Simulation summary

With r2SCAN, we obtain for V14Ge7C8 (P-6m2) a unit-cell volume of 336.1 Å³ and a number of formula units Z of 1.
With PBEsol, we obtain for NaBeSb (P6_3/mmc) a unit-cell volume (6 atoms) of 136.1 Å³.
Calculations on Cu3Si2 (R-3m) with WC yield a unit-cell volume (hexagonal axes) of 183.2 Å³, a number of atoms in the cell of 15 and a volume per atom of 12.22 Å³.
Calculations on Zr2Co12AlSn11 (P-6m2) with PBE yield a unit-cell volume (Z = 1) of 415.2 Å³.
Calculations on In2AlBAs4 (Amm2) with r2SCAN yield a unit-cell volume (16 atoms) of 368.0 Å³ and a volume per atom of 23.00 Å³.
Calculations on MgCu2 (Fd-3m) with PBE yield a unit-cell volume (24 atoms) of 351.6 Å³.
With HSE06, we obtain for Mg2ZnO3 (P-3m1) a unit-cell volume (Z = 1) of 56.64 Å³.
Calculations on wurtzite LiF with PBE yield a unit-cell volume of 41.30 Å³, a number of atoms in the cell of 4 and a volume per atom of 10.33 Å³.